First-principles data

formula; space group; method; sum of the 0 K compliance matrix elements S11 and S12 [1/TPa]; compliance coefficient S13 (0 K) [1/TPa]; compliance coefficient S33 (0 K) [1/TPa]
Ta2AlC MAX phase; P63/mmc; r²SCAN; 2.60; -0.99; 3.66
ordered inverse spinel dizinc titanate; -; r²SCAN; 5.15; -3.34; 8.78
cristobalite-like GeSe2; I-42d; r2SCAN+rVV10; 83.6; -51.0; 86.1
barium sulfide Ba2S3; I4_1md, tetragonal; r2SCAN+rVV10; 18.7; -6.88; 16.9